1. MoNb2Si3Ge3 in C2: DFT (r2SCAN) volume of the unit cell (Z = 2) 269.2 Å³
2. CaYBe4Si4 in P4/mmm: DFT (r2SCAN) volume of the unit cell (10 atoms) 148.9 Å³
3. U2PtC2 in I4/mmm: HISS (remark: doubtful) volume of the unit cell (10 atoms) 165.4 Å³, volume per atom 16.54 Å³
4. tetragonal InAuLaGe₂ in I-4m2, No. 119: DFT-PBEsol volume of the unit cell 217.0 Å³, number of atoms in the cell 10
5. Au5Al4 in Immm: DFT (r2SCAN) volume of the unit cell (Z = 2) 296.8 Å³
6. monoclinic V₅TiC₃ in C2/m, No. 12: DFT (r2SCAN) volume of the unit cell (36 atoms) 408.2 Å³
7. InF3 in R-3c: r2SCAN0 volume of the unit cell (hexagonal axes) 367.2 Å³, number of formula units Z 6
8. tetragonal GaZn₄Pt₃La₂ in P-4m2, No. 115: DFT (r2SCAN) volume of the unit cell (Z = 1) 193.1 Å³
9. Ag5Pb2O6 in P1: DFT (r2SCAN) volume of the unit cell 193.8 Å³, number of formula units Z 1, volume per atom 14.91 Å³
10. tetragonal Al₄NiCoRh₂ in P4mm, No. 99: DFT-PBEsol volume of the unit cell (Z = 1) 98.78 Å³
11. orthorhombic B₅N₃PAs in Imm2, No. 44: DFT-PBEsol volume of the unit cell 165.4 Å³, number of formula units Z 2
12. monoclinic CdSn₂Pb₃Te₆ in C2/m, No. 12: DFT (r2SCAN) volume of the unit cell 788.9 Å³, number of formula units Z 2, volume per atom 32.87 Å³
13. trigonal Ta₃N₂ in P-31m, No. 162: DFT (r2SCAN) volume of the unit cell (80 atoms) 981.6 Å³
14. HfSiC2 in R3m: PET-OMat-S (machine-learned potential) volume of the unit cell (hexagonal axes) 160.3 Å³, number of atoms in the cell 12, volume per atom 13.36 Å³
15. AgPbSeF in P4/nmm: DFT (r2SCAN) volume of the unit cell 162.2 Å³, number of atoms in the cell 8
16. Mo3IrPt2 in P4/mmm: DFT (r2SCAN) volume of the unit cell 90.16 Å³, number of atoms in the cell 6, volume per atom 15.03 Å³
17. monoclinic HgMgSe₂ in Cm, No. 8: PET-OMAD-S (machine-learned potential) volume of the unit cell 219.5 Å³, number of formula units Z 2
18. monoclinic Pb₃Zn₂BaS₆ in C2/m, No. 12: DFT (r2SCAN) volume of the unit cell 612.4 Å³, number of formula units Z 2
19. YScV2O8 in I-4: DFT (LDA) volume of the unit cell 254.7 Å³, number of atoms in the cell 24
20. orthorhombic Ag₂HOI in Pnma, No. 62: DFT-PBEsol volume of the unit cell (Z = 4) 406.6 Å³
21. triclinic Au₂Mo₃V in P1, No. 1: hybrid DFT (HSE06) volume of the unit cell 93.98 Å³, number of formula units Z 1
22. monoclinic Al₅Co₂Ti₄ in P2/m, No. 10: DFT (r2SCAN) volume of the unit cell 167.6 Å³, number of formula units Z 1, volume per atom 15.23 Å³
23. tetragonal In₂NaRbSi₂ in P4mm, No. 99: DFT-PBEsol volume of the unit cell 166.1 Å³, number of formula units Z 1, volume per atom 27.69 Å³
24. rhombohedral CaBaAsBr in R-3m, No. 166: SevenNet-0 (machine-learned potential) volume of the unit cell (hexagonal axes) 855.7 Å³, number of formula units Z 6
25. stannite CFTS: r2SCAN+rVV10 volume of the unit cell 311.2 Å³, number of atoms in the cell 16
26. Mg2BeCd2HgSe6 in Pm: DFT-PBEsol volume of the unit cell (12 atoms) 305.6 Å³, volume per atom 25.47 Å³
27. patronite VS4 in C2/c: r2SCAN+rVV10 volume of the unit cell 840.8 Å³, number of formula units Z 8, volume per atom 21.02 Å³
28. monoclinic Sn₄Cu₂Au in C2/m, No. 12: PET-OMAD-S (machine-learned potential) volume of the unit cell (Z = 2) 286.0 Å³
29. monoclinic NiZr₃Si₄ in Pm, No. 6: DFT-PBE volume of the unit cell 134.7 Å³, number of formula units Z 1, volume per atom 16.83 Å³
30. rock-salt lead telluride in Fm-3m, No. 225: rev-vdW-DF2 volume of the unit cell 287.8 Å³, number of atoms in the cell 8
31. Ti2NbGa in Cmcm: DFT (r2SCAN) volume of the unit cell 261.9 Å³, number of atoms in the cell 16
32. tetragonal Pb₂ZnMgAs₄ in I-4, No. 82: DFT (r2SCAN) volume of the unit cell 446.8 Å³, number of formula units Z 2